Calculated properties

NbRhSn (space group F-43m) by r2SCAN+rVV10 -> volume of the unit cell 232.3 Å³, number of atoms in the cell 12
ZrNi2Si5 (space group I4/mmm) by MACE-MPA-0 (machine-learned potential) -> volume of the unit cell 217.5 Å³, number of atoms in the cell 16, volume per atom 13.59 Å³
inverse perovskite strontium lithium hydride by PBEsol -> volume of the unit cell (5 atoms) 52.85 Å³
ScZrNi2 (space group Amm2) by SevenNet-l3i5 (machine-learned potential) -> volume of the unit cell 134.6 Å³, number of formula units Z 2
PtTe (space group R-3m) by r2SCAN0 -> volume of the unit cell (hexagonal axes, 12 atoms) 275.9 Å³
SrCa3Lu8O16 (space group Pmn21) by r²SCAN -> volume of the unit cell 747.6 Å³, number of formula units Z 2
Ca4MgTe3S2 (space group Imm2) by r²SCAN -> volume of the unit cell 555.0 Å³, number of atoms in the cell 20, volume per atom 27.75 Å³
Mg6SeS2Te3 (space group P-62m) by PET-OMAD-S (machine-learned potential) -> volume of the unit cell (Z = 1) 264.7 Å³
AgIn3Sb2Se2 (space group P-4m2) by PET-OMAD-S (machine-learned potential) -> volume of the unit cell 246.5 Å³, number of formula units Z 1
CoPbO6At (space group P312) by PET-MAD-S 1.6 (machine-learned potential) -> volume of the unit cell (Z = 1) 123.9 Å³, volume per atom 13.76 Å³
HfNiSi (space group Pnma) by PET-OMAD-S (machine-learned potential) -> volume of the unit cell (Z = 4) 171.4 Å³, volume per atom 14.28 Å³
bcc tin (space group Im-3m) by WC -> volume of the unit cell 52.30 Å³, number of atoms in the cell 2
Ti4Mo3Cu (space group Pmmm) by MACE-MPA-0 (machine-learned potential) -> volume of the unit cell 124.4 Å³, number of formula units Z 1
YScAu2 (space group Amm2) by r²SCAN -> volume of the unit cell (8 atoms) 175.5 Å³
Tl5S2Br (space group I4/mcm) by r2SCAN+rVV10 -> volume of the unit cell 916.8 Å³, number of atoms in the cell 32, volume per atom 28.65 Å³
Sr2BiBr (space group R-3m) by HSE06 -> volume of the unit cell (hexagonal axes, 12 atoms) 460.1 Å³
Ti3Ni16Ru4P6 (space group I4mm) by r²SCAN -> volume of the unit cell 686.1 Å³, number of formula units Z 2
Ba3CdP2O (space group P4/mmm) by PET-OMat-S (machine-learned potential) -> volume of the unit cell (Z = 1) 232.6 Å³, volume per atom 33.23 Å³
Al2Cu (space group P-3m1) by WC -> volume of the unit cell 43.01 Å³, number of formula units Z 1, volume per atom 14.34 Å³
AlInN2 (space group P3m1) by LAK -> volume of the unit cell 53.11 Å³, number of formula units Z 1, volume per atom 13.28 Å³
CaSiN2 (space group Pbca) by revTPSS -> volume of the unit cell (64 atoms) 775.0 Å³
Rb2TlBiCl6 (space group Fm-3m) by PBEsol -> volume of the unit cell (40 atoms) 1430 Å³
NaSr2O6I (space group Fm-3m) by MACE-MPA-0 (machine-learned potential) -> volume of the unit cell 555.0 Å³, number of formula units Z 4
Mg2Y3Sc (space group P4/mmm) by r²SCAN -> volume of the unit cell (Z = 1) 169.7 Å³, volume per atom 28.29 Å³
ScIn2Ga3O9 (space group P63cm) by r²SCAN -> volume of the unit cell (Z = 2) 338.1 Å³
PbHgTe2 (space group C2/m) by PET-OMat-S (machine-learned potential) -> volume of the unit cell (Z = 6) 837.9 Å³
ZrV2N3 (space group Immm) by MACE-MPA-0 (machine-learned potential) -> volume of the unit cell (Z = 2) 120.1 Å³, volume per atom 10.01 Å³
cesium dichloroiodide (space group R-3m) by r2SCAN+rVV10 -> volume of the unit cell (hexagonal axes, 12 atoms) 412.7 Å³
chlorogermane (space group Cmc2_1) by r2SCAN+rVV10 -> volume of the unit cell (Z = 4) 312.0 Å³
LiCa2CuN2 (space group Pmmm) by r²SCAN -> volume of the unit cell (6 atoms) 91.92 Å³, volume per atom 15.32 Å³
ZrTi3N2 (space group Amm2) by PET-MAD-S 1.6 (machine-learned potential) -> volume of the unit cell (12 atoms) 158.8 Å³
NaV2O5 (space group Pmmn) by PBE+D3 -> volume of the unit cell (Z = 2) 194.2 Å³